When triclinic Rb2MnSe2S (space group P-1) is calculated with hybrid DFT (HSE06), the calculated least direct gap is 1.04 eV.

We ran r2SCAN with HSE06 band edges on the Li_Zn defect in orthorhombic SrCaZnP2 (space group Cmc2_1) (growth conditions giving the lowest defect formation energy) and found that its formation energy with Fermi level at valence band top (charge +1) is 1.46 eV, its formation energy with Fermi level at valence band top (charge 0) is 0.71 eV and its formation energy with Fermi level at valence band top (charge -1) is 0.74 eV.

When trigonal CrMnGaN (space group P-3m1) is calculated with DFT (r2SCAN), the electrons per atom (filled shells, Cr 3d) is 4.8, the band centre from the Fermi level (filled shells, Cr 3d) is -2.75 eV, the electrons per atom (filled shells, Mn 3d) is 5.5, the band centre from the Fermi level (filled shells, Mn 3d) is -3.28 eV, the electrons per atom (filled shells, Ga 4s) is 1.1 and the band centre from the Fermi level (filled shells, Ga 4s) is -7.07 eV.

We ran r2SCAN with HSE06's shift on Ge0.48Se0.31S0.12Sb0.09 glass (remark: a learned potential made the glass) and found that its refractive index at 1550 nm is 3.957.